| Compound | Symmetry | Method | V/N [Å3/atom] |
|---|---|---|---|
| MgPt2In | I4/mmm | HISS+SOC | 16.2 |